Simulation summary

Calculations on the (110) surface of tungsten manganese silicide WMn2Si (Fm-3m) (8.1 Å thick film) with PET-OMat-S (machine-learned potential) yield a γ_surf of 2.59 J/m^2.
Calculations on the (103) surface of silver indium aluminum selenide Ag3InAl2Se6 (I-4) (terminated by 2 Se, with Se and 3 Al beneath, from the bulk band edges) with r2SCAN+rVV10 yield a surface electron affinity of 4.72 eV.
With r²SCAN, we obtain for Fe5SiB2(001) (I4/mcm) (terminated by half a plane of Si, with 2 Fe beneath) a direction-averaged surface stress (tensile positive) of 2.1 N/m.
Calculations on C5H8S2 (P21/c) with r2SCAN+rVV10 yield a C–H nearest-neighbor distance of 1.09 Å, a nearest-neighbour C–C distance of 1.53 Å and a C–S nearest-neighbor distance of 1.84 Å.
With r²SCAN, we obtain for Mg2AsN3 (Cmc21) a lowest q = 0 optical phonon frequency ν_opt (minus sign if imaginary) of 189.9 cm⁻¹, an average κ_L at room temperature of 42.11 W/mK and a κ_l,avg (300 K, no isotope scattering) of 43.40 W/mK.
Calculations on Mg4P6ON12 (I-43m) with r²SCAN yield a G of 87.4 GPa, a tensile modulus of 221 GPa, a Poisson's coefficient ν of 0.26, a mass density of 2.93 g/cm3, an incompressibility K of 155 GPa and a universal anisotropy index A^U of 0.15.
With r2SCAN+U, we obtain for the sodium neptunium chloride NaNp2Cl8 (C2/m) a neptunium site moment of 3.26 μB.
Calculations on CaGa2Br4 (C2/m) with r2SCAN+rVV10 yield a magnitude of C_Q(Ga) of 8.83 MHz and a max. NQR freq. (Ga) of 4.52 MHz.